First-principles data

We ran GGA-PBE on elemental ruthenium (Ru) (space group #225) and found that its volume of the conventional unit cell (4 atoms) is 55.41 Å³.